First-principles data

At the DFT-r2SCAN level, monoclinic TaMo (P21/m, monoclinic) shows a ρ × λ (worst axis) of 12.3 ×10⁻¹⁶ Ω m².